Calculated properties

Crystal  Symmetry  Case  Method  Electron drift mobility in the PV cell [cm²/Vs]  Hole drift mobility in the PV cell [cm²/Vs]
Zn2SnSe4  I-42m, #121  light: 520, lifetime: 1, gap: G0W0, bands: semilocal  AMSET (on r2SCAN's bands)  244.8  26.8